At the r²SCAN level, YCo12B6 (R-3m) shows a mean atoms-in-molecules (AIM) charge on Y of 1.86 e, a mean atoms-in-molecules (AIM) charge on Co of 0.04 e and a mean atoms-in-molecules (AIM) charge on B of -0.38 e.

At the r2SCAN+rVV10 level, TlInAl2Br8 (R-3) shows a theoretical min. direct gap of 3.90 eV and a theoretical band gap including spin-orbit coupling of 3.41 eV.